## orthorhombic intermetallic LaAu$_{2}$In$_{4}$ in Pnma
r²SCAN results
field gradient Vzz (La): 6.67 ×10²¹ V/m²
field gradient's asymmetry (La): 0.61
quadrupole coupling size (La): 33.2 MHz
highest NQR line (La): 6.85 MHz

## monoclinic C$_{17}$H$_{17}$NO$_{4}$Zn in C2, S$_\text{O}$ defect, 4c site at fractional coordinates (0.21, 0.33, 0.33), chemical potentials from the compound's predicted decomposition products
r²SCAN+rVV10 with HSE06 band edges results
formation energy with Fermi level in mid gap: 1.38 eV

## rhombohedral lithium zinc nitride Li$_{4}$ZnN$_{2}$ in R$\bar{3}$m
HSE results
formation energy: -0.4 eV per atom

## AgCu3Au3In in P-6m2, at 9 GPa
HSE results
theoretical band gap: 0.0 eV

## tetragonal intermetallic Ca$_{3}$MgIn$_{4}$ in P4/mmm
r²SCAN results
remark: metallic, and in good metals electrons carry most of the heat
bulk over shear modulus: 1.88
longitudinal sound speed: 3.81 km/s
transverse sound speed: 2.13 km/s
mean sound speed: 2.37 km/s
Debye temperature: 236 K
minimum lattice thermal conductivity: 0.50 W/(m K)

## orthorhombic hafnium manganese nitride Hf$_{2}$Mn$_{2}$N in Cmmm
GGA-PBEsol results
density of states within about 0.2 eV of the Fermi level: 0.712 states/eV per atom
spin polarisation near the Fermi level: -22.10 %
shear modulus (Hill average): 99.72 GPa
Young's modulus (Hill average): 250.7 GPa
largest spin moment on one atom: 1.711 μB
Poisson's ratio (Hill average): 0.257

## film of AlInN$_{2}$(010) [Pmc2$_{1}$] [wurtzite (10-10)] on MoS$_{2}$(0001) [R3m]
r²SCAN+rVV10 with HSE06 band edges results
valence offset (film less substrate): -0.22 eV
conduction offset (film less substrate): 0.88 eV

## rhombohedral sodium holmium sulfide NaHoS$_{2}$ in R$\bar{3}$m
r²SCAN results
electron Frohlich coupling: 1.88
electron polaron binding: 73 meV
electron polaron mass: 0.80 m_e
hole Frohlich coupling: 2.25
hole polaron binding: 87 meV
hole polaron mass: 1.5 m_e